{"formula": "α-zinc silicate", "case": "(21-31) slab", "xc": "HSE06, as a correction to r2SCAN+rVV10", "remark": "about 0.6 eV more on a face of like energy", "surface ionisation energy by HSE06 [eV]": 8.18, "surface electron affinity by HSE06 at the most stable face [eV]": 3.30}